Calculated properties

compound, symmetry, system, functional, remark, result, measured
ScAsS, "P2_1/m, No. 11", -, DFT-r2SCAN, -, density 4.62 g/cm³; E_hull (compound itself excluded from the hull) 55 meV/atom; E_coh per atom 4.80 eV/atom; DOS at the Fermi level 0.01 per eV per atom, -
GaAsTe glass (atomic ratio Ga:As:Te = 30:6:64), -, -, r2SCAN+rVV10, a learned potential made the glass, density 5.38 g/cm³, -
ZrSrSiO5, "C2/c, No. 15", -, r2SCAN+rVV10, -, density 4.46 g/cm³; E_hull (compound itself excluded from the hull) 19 meV/atom; E_coh per atom 6.85 eV/atom, -
Na3Mn2P3, P-1, -, DFT-r2SCAN, -, density 2.89 g/cm³; E_hull (compound itself excluded from the hull) 18 meV/atom; E_coh per atom 3.13 eV/atom, -
IrMn5, "Cmmm, No. 65", -, SCAN, -, density 9.50 g/cm³; DOS at the Fermi level 0.39 per eV per atom, -
PdAgTi4Zr6, "I4/mmm, No. 139", -, DFT-r2SCAN, -, density 6.617 g/cm³; mean NN distance 2.993 Å; a-axis lattice constant 4.417 Å; unit cell dimension c 24.52 Å; mean distance between the palladium site and the 12 closest atoms 3.024 Å, -
"Ta–Bi–Zn–Al–O glass (19.1 at.% Ta, 8.2 at.% Bi, 3 at.% Zn, 2.6 at.% Al and 67.1 at.% O)", -, -, r2SCAN+rVV10, a learned potential made the glass, density 7.74 g/cm³, -
Co3Ag3Sb4, Pm, -, r2SCAN+rVV10, -, density 8.86 g/cm³; E_hull (compound itself excluded from the hull) 110 meV/atom; E_coh per atom 3.54 eV/atom, -
CoLa2, "C2/m, No. 12", -, r2SCAN+rVV10, elastically unstable, density 6.72 g/cm³, -
Co2Ge2STe3, R3m, -, DFT-r2SCAN, -, density 6.276 g/cm³; mean NN distance 2.487 Å; a-axis lattice constant 3.724 Å; Co-site bond distance averaged over the first neighbor shell 2.422 Å, -
Er6Cu16Al7, Fm-3m, -, DFT-r2SCAN, -, density 8.15 g/cm³; E_hull (compound itself excluded from the hull) -11 meV/atom; DOS at the Fermi level 0.45 per eV per atom, -
Mn4LuLaGe4, "P4/mmm, No. 123", -, DFT-r2SCAN, -, density 7.36 g/cm³; E_hull (compound itself excluded from the hull) 4 meV/atom; E_coh per atom 4.24 eV/atom; DOS at the Fermi level 0.50 per eV per atom, -
AlRu2Nb, "Pm-3m, No. 221", -, DFT-r2SCAN, -, density 9.159 g/cm³; mean NN distance 2.654 Å; a-axis lattice constant 6.158 Å, -
PdTi3, "Pm-3n, No. 223", -, DFT-r2SCAN, -, density 6.43 g/cm³, -
TaYN, "P4/nmm, No. 129", -, DFT-r2SCAN, -, density 9.92 g/cm³; E_hull (compound itself excluded from the hull) 23 meV/atom; E_coh per atom 6.91 eV/atom; DOS at the Fermi level 0.47 per eV per atom, -
MoNbN, "P4/nmm, No. 129", -, DFT-r2SCAN, -, density 9.03 g/cm³; E_hull (compound itself excluded from the hull) -4 meV/atom; DOS at the Fermi level 0.27 per eV per atom, -
double perovskite WZnBa2O6, -, +1.2% biaxial strain parallel to (110), DFT-HSE06, -, density 7.572 g/cm³; mean NN distance 2.130 Å; distance from oxygen to the closest atom in its first coordination shell 1.922 Å; longest O bond length in the first coordination shell 2.186 Å; strain component in the direction normal to (110) -0.849 %, -
FeGaB glass (atomic ratio Fe:Ga:B = 82:6:12), -, -, DFT-r2SCAN, a learned potential made the glass, density 7.512 g/cm³; mean number of nearest neighbours 12.3; average distance between bonded atoms 2.528 Å; formation energy relative to the pure elements 0.0527 eV/atom, -
"Si–Mg–O–N glass (24.2 at.% Si, 17.5 at.% Mg, 43.1 at.% O and 15.2 at.% N)", -, -, r2SCAN+rVV10, a learned potential made the glass, density 2.810 g/cm³; E 122.937 GPa; avg. CN of cations 4.325; average distance between bonded atoms 1.852 Å; formation energy relative to the pure elements -2.452 eV/atom, -
Al2HgS4, "I-4, No. 82", -, r2SCAN+rVV10, -, density 4.07 g/cm³; E_hull (compound itself excluded from the hull) -17 meV/atom; E_coh per atom 3.92 eV/atom, "density = 4.11 g/cm³ (tetragonal, chalcopyrite type, X-ray density)"
W3B2, "Cmmm, No. 65", -, DFT-r2SCAN, -, density 16.61 g/cm³; E_hull (compound itself excluded from the hull) 24 meV/atom; E_coh per atom 7.54 eV/atom; DOS at the Fermi level 0.38 per eV per atom, -
SiO(SO3), Pna21, -, r2SCAN+rVV10, -, density 2.50 g/cm³; E_hull (compound itself excluded from the hull) 96 meV/atom; E_coh per atom 5.15 eV/atom, -
"Si–Ti–O glass (30.7 at.% Si, 2.7 at.% Ti and 66.7 at.% O)", -, -, r2SCAN+rVV10, a learned potential made the glass, density 2.27 g/cm³, -
Co2LaB2, "I4/mmm, No. 139", -, DFT-r2SCAN, -, density 7.01 g/cm³; E_hull (compound itself excluded from the hull) -56 meV/atom; E_coh per atom 5.59 eV/atom; DOS at the Fermi level 0.40 per eV per atom, -